Simulation summary

At the r2SCAN+rVV10 with HSE06 band edges level, the As_i defect in As2Se3 (space group P-1) shows a PL band width W(300 K) for hole capture by the -1 state of 0.23 eV.

At the PBE0 level, the (Na_Ca–F_i) defect complex in calcium fluoride (CaF2) (space group Fm-3m) (remark: the host may rearrange around F_i(+1)) shows an association energy ((Na_Ca–F_i)^{+1} from Na_Ca^{0} + F_i^{+1}, positive = bound) of 0.52 eV.

At the r2SCAN with HSE06 band edges level, the Vac_Bi defect in Bi6ZnO7(PO4)2 (space group C2) (site 4c at 0.07 1.01 0.92, in the growth that favours it most) (remark: further charges may be stable) shows an E_form (E_F at midgap) of 2.21 eV.

At the DFT-LDA level, barium scandium silicide (BaScSi) (space group P4/nmm) shows a density of states within about 0.2 eV of the Fermi energy of 0.955 states/eV per atom.

According to hybrid DFT (HSE06), the (110) surface of MgHg2CdS4 (space group I-42m) (ending in Hg2S2 over MgCdS2, from the bulk band edges) has a CBM depth below vacuum of 5.06 eV.

According to r2SCAN+rVV10, amorphous Al0.62Hf0.24Mg0.14O1.55 (remark: a learned potential made the glass; this method failed its lab check; its conductivities tend to be low) has a k_AF (T = 600 K) of 1.32 W/m·K.

At the DFT (r2SCAN) level, MgTaPt6 intermetallic (space group P4/mmm) shows a bare Drude plasma energy of 3.47 eV, a solar absorptance α_s (opaque) of 41 %, a T_lum (film thickness 10 nm) of 13 % and an average interband contribution to Im(ε) in the 800–2500 nm range of 30.

According to r2SCAN with HSE06 band edges, the H_i defect in RbZn4(BO3)3 (space group P2/c) (in the growth that favours it most) has an E_form (E_F at midgap) of 0.61 eV.

At the r2SCAN+rVV10 with HSE06 band edges level, TiSi2(111) (Fddd)/trigonal Si3N4(10-10) (remark: this method failed a lab check: a barrier's change between two metals on one substrate) shows an electron Schottky barrier of 3.59 eV and a hole Schottky barrier of 2.55 eV.

At the DFT (r2SCAN) level, lanthanum gallium iridium oxide (LaGaIrO6) (space group P-31c) shows a K/G of 2.84, a longitudinal acoustic velocity of 5.56 km s⁻¹, a transverse speed of sound of 2.72 km s⁻¹, an average acoustic velocity of 3.06 km s⁻¹, a Debye temperature T_D of 384 K and a κ_min of 1.1 W/m·K.

At the HSE03 level, Cd5S4Se (space group I4/m) shows an E_onset (α = 10 μm⁻¹) of 3.012 eV, a reflectivity R(λ = 589 nm) of 25.88 %, a 589 nm refractive index of 3.071, a k at 589 nm of 0.007, a 193 nm refractive index of 1.607 and a k at 193 nm of 1.974.

At the DFT (r2SCAN) level, lithium antimonide (Li2Sb) (space group P-62c) shows a PDOS(E_F) of antimony 5s orbitals per eV per atom of Sb of 0.007 and a PDOS(E_F) of antimony 5p orbitals per eV per atom of Sb of 0.44.

At the DFT (r2SCAN) level, La2Mg16In (space group R3m) shows an unscreened plasma frequency of 2.82 eV, a Fermi-surface rms average of v_F of 5.07 ×10⁵ m/s, a ρ_0λ product of 33.4 ×10⁻¹⁶ Ω m², a lowest free-carrier plasma energy of 2.75 eV, a ħω_p (max) of 2.95 eV and a ρλ product along the best axis of 29.8 ×10⁻¹⁶ Ω m².

At the DFT (r2SCAN) level, calcium gadolinium oxide (CaGd2O4) (space group Cmcm) shows a K/G of 3.30, a longitudinal acoustic velocity of 5.03 km s⁻¹, a transverse speed of sound of 2.34 km s⁻¹, an average acoustic velocity of 2.63 km s⁻¹, a Debye temperature T_D of 320 K and a κ_min of 0.90 W/m·K.

At the DFT (PBEsol) level, GaAl3AsSb3 (space group R3m) (+1.5% uniaxial strain along [1-100]) shows a strain energy per atom of 1.587 meV/atom and a σ (uniaxial, tension positive) of 1.241 GPa.

At the DFT (r2SCAN) level, HgMn(SeCN)4 (space group I-4) shows an electric field gradient V_zz at N of -3.90 ×10²¹ V/m², a (V_xx − V_yy)/V_zz at the N site of 0.42, a modulus of the nitrogen nuclear quadrupole coupling e²Qq/h of 1.93 MHz, a frequency of the uppermost N NQR line of 1.64 MHz, an electric field gradient V_zz at Se of 52.3 ×10²¹ V/m² and a (V_xx − V_yy)/V_zz at the Se site of 0.65.